HfTi3N [Pmn21], (100) face, terminated by HfTiN over 2 Ti by DFT (r2SCAN) → workfunction 3.18 eV
Sc6Ni2Ru [I4/mcm] by DFT (r2SCAN) (remark: the crystal is unstable) → energy release (−ΔE) on reactive uptake of H2 2.35 eV per molecule
CsBaSb [P63/mmc] by r2SCAN+rVV10 → electric field gradient Vzz at Cs 9.78 ×10²¹ V/m², quadrupole asymmetry parameter for cesium 0.00, magnitude of CQ(Cs) 0.811 MHz, highest ν_NQR(Cs) 0.174 MHz, electric field gradient Vzz at Ba -5.01 ×10²¹ V/m², quadrupole asymmetry parameter for barium 0.00
SnTiO3 [P21/m] by SCAN (remark: doubtful) → average electron effective mass 3.51 m0
DyPtSb [F-43m] by WC → magnetization M 1.67 μ_B/atom
AgZnPS4 [Pna21], point defect S_{Zn}, in the growth limit that most favours this defect by r2SCAN with HSE06 band edges → formation energy with the Fermi level at midgap 1.34 eV
PdAuO2 [P63/mmc] by DFT (r2SCAN) → electric field gradient Vzz at O 1.10 ×10²¹ V/m², quadrupole asymmetry parameter for oxygen 0.00, magnitude of CQ(O) 0.682 MHz, highest ν_NQR(O) 0.204 MHz
Li2PdCl5 [Cmcm] by r2SCAN+rVV10 → electric field gradient Vzz at Li 0.09 ×10²¹ V/m², quadrupole asymmetry parameter for lithium 0.68, magnitude of CQ(Li) 0.087 MHz, highest ν_NQR(Li) 0.047 MHz
ordered Sn0.5Si0.5F3 [C2/c] by DFT (r2SCAN) → Fröhlich polaron constant α of conduction electrons 5.84, Fröhlich polaron coupling constant for holes 10.6, average LO phonon energy 42 meV
InGeO3 [P-31m] by LAK → average electron effective mass 0.26 m0
MnZn5 [Amm2] by DFT (r2SCAN) → Mn-3d N(EF) per eV per Mn atom 0.89, Zn-3d N(EF) per eV per Zn atom 0.010
Pd8Si2Te [C2/m] by DFT (r2SCAN) → electric field gradient Vzz at Si -0.84 ×10²¹ V/m², quadrupole asymmetry parameter for silicon 0.36, electric field gradient Vzz at Te 6.57 ×10²¹ V/m², quadrupole asymmetry parameter for tellurium 0.39
Hf2FeCoAl8 [I4/mmm] by PET-OMat-S (machine-learned potential) → C44 108.6 GPa, VRH Poisson's ratio 0.278, polycrystalline longitudinal sound velocity 5.623 km/s, vt (polycrystal) 3.118 km/s, Debye temperature (elastic) 415.7 K
MoAsO4 [Cc] by r2SCAN+U → ρ_calc 5.03 g/cm3, decomposition energy ΔEd (compound minus competing phases) 50 meV atom⁻¹
Ti4CBi2 [I4/mmm] by DFT (r2SCAN) → ⟨V_Bader⟩(Ti) 11.9 Å^3, ⟨V_Bader⟩(C) 13.4 Å^3, ⟨V_Bader⟩(Bi) 34.8 Å^3
Pd5Pt6Al [Immm] by DFT (r2SCAN) → enthalpy of formation -0.26 eV atom⁻¹